Simulation summary

CdTe with 50% ZnTe, doped with 10^17.25 cm⁻³ Li, grown at 620 °C with anion share 1
functional: our DFT code (r2SCAN)
common logarithm of the number of holes per cubic centimeter: 18.27
acceptor ionisation energy: 0.0472 eV
common logarithm of the compensating charge per cubic centimetre: 12.73
supersaturation expressed as a chemical potential difference: -0.831 eV

GaAs, doped with 10^20.7 cm⁻³ Zn, grown at 900 °C with anion share 0.72
functional: VASP (PBEsol)
common logarithm of the number of holes per cubic centimeter: 20.70
log10 of the solubility limit in cm⁻³: 20.86
supersaturation expressed as a chemical potential difference: -0.120 eV

crystal of SnS grown at anion share 0.5 and a temperature of 300 °C, with lithium doping of 10^18.7 per cm³
functional: our DFT code (r2SCAN)
common logarithm of the number of holes per cubic centimeter: 19.04
acceptor ionisation energy: 0.00141 eV
log10 of the solubility limit in cm⁻³: 19.89
supersaturation expressed as a chemical potential difference: -0.260 eV

10^19.6 cm⁻³ Ga-doped Ge–46 at.% Si grown at a temperature of 750 °C
functional: VASP (PBEsol)
common logarithm of the number of holes per cubic centimeter: 19.60
acceptor ionisation energy: 0.0209 eV
supersaturation expressed as a chemical potential difference: -0.376 eV

CdTe, doped with 10^17.8 cm⁻³ As, grown at 1000 °C with anion share 0.2
functional: VASP (PBEsol)
common logarithm of the number of holes per cubic centimeter: 17.73
acceptor ionisation energy: 0.0498 eV
log10 of the solubility limit in cm⁻³: 19.98
supersaturation expressed as a chemical potential difference: -0.823 eV

4H-SiC, doped with 10^18.5 cm⁻³ Al, grown at 2200 °C with anion share 1
functional: VASP (PBEsol with hybrid band edges)
common logarithm of the number of holes per cubic centimeter: 16.22
common logarithm of the compensating charge per cubic centimetre: 15.18
supersaturation expressed as a chemical potential difference: -1.46 eV

GaAs, doped with 10^18.85 cm⁻³ Be, grown at 1000 °C with anion share 0.15
functional: our DFT code (r2SCAN)
common logarithm of the number of holes per cubic centimeter: 18.85
log10 of the solubility limit in cm⁻³: 20.29
supersaturation expressed as a chemical potential difference: -0.749 eV

Si:Ga ([Ga] = 10^20.22 cm⁻³) grown at 900 °C
functional: VASP (PBEsol with hybrid band edges)
common logarithm of the number of holes per cubic centimeter: 20.21
log10 of the solubility limit in cm⁻³: 19.47
supersaturation expressed as a chemical potential difference: 0.363 eV

beryllium-doped BAs with a dopant concentration of 10^19.75 cm⁻³, grown at 900 °C with anion share 1 and a hydrogen partial pressure of 10^0 bar
functional: our DFT code (r2SCAN)
common logarithm of the number of holes per cubic centimeter: 19.75
supersaturation expressed as a chemical potential difference: 0.111 eV

SnO, doped with 10^18.8 cm⁻³ Na, grown at 500 °C with anion share 1
functional: our DFT code (r2SCAN)
common logarithm of the number of holes per cubic centimeter: 19.38
acceptor ionisation energy: 0.0606 eV
log10 of the solubility limit in cm⁻³: 19.75
supersaturation expressed as a chemical potential difference: -0.213 eV

crystal of CdTe grown at anion share 0.5 and a temperature of 700 °C, with phosphorus doping of 10^16.5 per cm³
functional: VASP (PBEsol with hybrid band edges)
common logarithm of the number of holes per cubic centimeter: 16.49
common logarithm of the compensating charge per cubic centimetre: 14.58
supersaturation expressed as a chemical potential difference: -0.384 eV

beryllium-doped GaAs containing 47 mol% AlAs, with a dopant concentration of 10^18.4 cm⁻³, grown at 450 °C and anion share 0.55
functional: our DFT code (r2SCAN)
common logarithm of the number of holes per cubic centimeter: 18.26
acceptor ionisation energy: 0.0379 eV
supersaturation expressed as a chemical potential difference: -0.302 eV

crystal of MoS2 grown at anion share 0.76 and a temperature of 1100 °C, with niobium doping of 10^19.8 per cm³
functional: HSE06 defect energies with mass action
common logarithm of the number of holes per cubic centimeter: 18.75
log10 of the solubility limit in cm⁻³: 20.62
supersaturation expressed as a chemical potential difference: -0.656 eV

crystal of InSe grown at anion share 1 and a temperature of 650 °C, with cadmium doping of 10^17.55 per cm³
functional: our DFT code (r2SCAN)
common logarithm of the number of holes per cubic centimeter: 17.41
common logarithm of the compensating charge per cubic centimetre: 14.86
supersaturation expressed as a chemical potential difference: -0.00763 eV

crystal of GaP grown at anion share 0.7 and a temperature of 850 °C, with beryllium doping of 10^18.25 per cm³
functional: VASP (PBEsol)
common logarithm of the number of holes per cubic centimeter: 18.15
acceptor ionisation energy: 0.0392 eV
common logarithm of the compensating charge per cubic centimetre: 13.79
supersaturation expressed as a chemical potential difference: -0.724 eV

CuInSe2 containing 10^18 Zn atoms/cm³, grown at 950 °C, anion richness 0.8 (0 = anion-poor, 1 = anion-rich) and copper share 0.8
functional: VASP (PBEsol)
common logarithm of the number of holes per cubic centimeter: 20.78
acceptor ionisation energy: 0.0386 eV
supersaturation expressed as a chemical potential difference: -0.863 eV